Simulation summary

Task: estimate the r2SCAN+U result for Nb3O24P6W (R3).
Answer: effective mass of conduction electrons within the a–b plane 6.3 m_e and effective mass of electrons along the crystallographic c axis 6.4 m_e

Task: estimate the HSE06 result for iridium at the lanthanum position (Ir(La)) in non-crystalline La2O3 (remark: this method failed its lab check; a learned potential made the glass).
Answer: standard deviation over sites of the +2/+1 transition level above the valence band edge 0.30 eV, standard deviation over sites of the +1/0 transition level above the valence band edge 0.26 eV, standard deviation over sites of the 0/-1 transition level above the valence band edge 0.19 eV, standard deviation over sites of the -1/-2 transition level above the valence band edge 0.34 eV and standard deviation over sites of the +2/0 transition level above the valence band edge 0.14 eV

Q: What does HSEsol give for CoAuAg2 (R3m)?
A: The total magnetic moment per atom is 0.5 μB per atom.

Task: estimate the r2SCAN result for a-Cu7Co2Ca (remark: a learned potential made the glass).
Answer: mass per unit volume 7.396 g cm⁻³ and formation energy per atom (E_form) 0.105 eV/atom

Task: estimate the r2SCAN result for O8Ta3 (Pmma).
Answer: fractional change in magnetic moment per fractional change in volume 0.41 and K 193 GPa

Task: estimate the r2SCAN shifted to the HSE06 gap result for As2AuCuNa4 (C2/m).
Answer: calculated optical absorption onset relative to Eg 0.20 eV, photon energy at which the direct absorption coefficient reaches 10 μm⁻¹ 1.42 eV and ideal PCE at 0.5 μm absorber thickness (direct transitions only) 28.3 %

Task: estimate the r2SCAN+rVV10 result for C16H19NO2S (P-1).
Answer: electron band mass 16.00 m_e

Task: estimate the LDA (VWN) result for ZrRhCuSi2 (I-4m2).
Answer: average DOS within approximately ±0.2 eV of the Fermi level 0.508 states/eV per atom

Task: estimate the r2SCAN result for Lu4Hf3O12 (P-1).
Answer: axial strain εa (%) at a volume strain of 1% 0.26, percentage b-axis strain at 1% volumetric strain 0.27 and Δc/c (%) per 1% ΔV/V 0.47

Q: What does r2SCAN with HSE06 band edges give for Cl on O's site in AuOF (R-3) (remark: further charges may be stable)?
A: The ZPL for capture of a valence-band hole (initial charge state 0) is 2.13 eV, the relaxation energy for hole capture in charge state 0 is 0.27 eV, the mean phonon energy of the q → q + 1 hole-capture transition with q = 0 is 45 meV and the luminescence band maximum for radiative capture of a hole by the defect with charge 0 is 1.86 eV.

Task: estimate the r2SCAN result for AuKO (I4/mmm).
Answer: K 3p orbital occupancy per atom 6.0, normalized first moment of the occupied K 3p projected density of states about the VBM -13.15 eV, Au 5d orbital occupancy per atom 9.4, normalized first moment of the occupied Au 5d projected density of states about the VBM -3.05 eV, O 2p orbital occupancy per atom 5.1 and normalized first moment of the occupied O 2p projected density of states about the VBM -3.07 eV

Task: estimate the r2SCAN result for CeGe2Rh2 (I4/mmm).
Answer: K 120 GPa

Q: What does r2SCAN+U give for CuF6Mg2 (Cmce)?
A: The closest Cu–F contact distance is 1.90 Å and the closest Mg–F contact distance is 1.94 Å.

Task: estimate the LDA+SOC result for Hf3PdSb2Zr3 (P-62m).
Answer: average DOS within approximately ±0.2 eV of the Fermi level 0.699 states/eV per atom

Task: estimate the r2SCAN result for Zr (Ibam).
Answer: resistivity × MFP, worst axis 21.8 ×10⁻¹⁶ Ω m²

Task: estimate the r2SCAN+rVV10 result for Cl6Rb3Y (C2/c).
Answer: splitting of the top two valence bands 0.00 eV